HSE12s run on (110)-oriented LaZrTe3 surface in C2/m, #12, t_film = 7.8 Å finished: surface IP = 4.7 eV
r2SCAN+rVV10 run on (001)-oriented BaBi2S4 surface in Cmcm, #63, outermost layer S, subsurface Bi, from the bulk band edges finished: surface IP = 5.8 eV